Simulation summary

Within r2SCAN+rVV10 with HSE06 band edges, the Eu_Zn defect in ordered ZnTe0.75Se0.25 [P-43m, cubic] is found to have an E_ZPL (electron capture, initial charge +1) of 1.87 eV, a d_FC (electron capture, initial charge state +1) of 0.13 eV, an emission peak energy for radiative electron capture in charge state +1 of 1.74 eV and a full width at half maximum of the emission band at 300 K for electron capture at charge +1 of 0.19 eV.
Within r2SCAN with HSE06 band edges, the F_O defect in baddeleyite titanium dioxide (site 4e at 0.44 0.18 0.65) (remark: further charges may be stable) is found to have a ZPL energy for hole capture by the 0 charge state of 3.42 eV, a Franck–Condon relaxation energy on hole trapping by the 0 charge state of 0.42 eV, an avg. phonon energy (h⁺ capture at q = 0) of 83 meV, a Huang–Rhys factor S (lower bound, hole capture, q = 0) of 5.1, a classical NMP hole-capture barrier (initial charge state 0) of 5.30 eV and a luminescence peak if a centre of charge 0 captures a hole radiatively of 3.00 eV.
Within r2SCAN with HSE06 band edges, the V_O defect in wolframite-type magnesium tungstate (site 4g at 0.28 0.39 0.06) (remark: further charges may be stable) is found to have a ZPL energy for hole capture by the +1 charge state of 3.12 eV, a Franck–Condon relaxation energy on hole trapping by the +1 charge state of 1.20 eV, an avg. phonon energy (h⁺ capture at q = +1) of 57 meV, a Huang–Rhys factor S (lower bound, hole capture, q = +1) of 21.0, a classical NMP hole-capture barrier (initial charge state +1) of 0.77 eV and a luminescence peak if a centre of charge +1 captures a hole radiatively of 1.92 eV.
Within r2SCAN with HSE06 band edges, the O_F defect in Cs2LiAl3F12 [R-3m, rhombohedral] (site 18h at 0.13 0.87 0.18) is found to have an E_ZPL (electron capture, initial charge 0) of 5.42 eV, a d_FC (electron capture, initial charge state 0) of 2.12 eV, an average phonon energy ⟨ħω⟩ for electron trapping at a defect of charge 0 of 62 meV, a Huang–Rhys factor (lower bound) for electron capture in the 0 charge state of 34.2 and an emission peak energy for radiative electron capture in charge state 0 of 3.30 eV.